## tetragonal CaYSn₆ in P4/mmm, No. 123
DFT-r2SCAN results
resistivity times mean free path along worst axis: 13.7 ×10⁻¹⁶ Ω m²

## monoclinic NiTeSe₃ in C2/m, No. 12
DFT-r2SCAN results
resistivity times mean free path along worst axis: 39.1 ×10⁻¹⁶ Ω m²

## trigonal BaAl₂GeSi in P3m1, No. 156
DFT-r2SCAN results
resistivity times mean free path along worst axis: 302 ×10⁻¹⁶ Ω m²

## orthorhombic LiPrSn₂ in Cmcm, No. 63
DFT-r2SCAN results
resistivity times mean free path along worst axis: 68.4 ×10⁻¹⁶ Ω m²

## tetragonal NbPt₉Al₂ in P4/mmm, No. 123
DFT-r2SCAN results
resistivity times mean free path along worst axis: 24.2 ×10⁻¹⁶ Ω m²

## rhombohedral Sc₄PdPtCu₂ in R-3m, No. 166
DFT-r2SCAN results
resistivity times mean free path along worst axis: 10.2 ×10⁻¹⁶ Ω m²

## orthorhombic BaCu₃In₃ in Pmmn, No. 59
DFT-r2SCAN results
resistivity times mean free path along worst axis: 36.9 ×10⁻¹⁶ Ω m²

## tetragonal Ba₂Pt₄Zn₃Sn in P-4m2, No. 115
DFT-r2SCAN results
resistivity times mean free path along worst axis: 47.8 ×10⁻¹⁶ Ω m²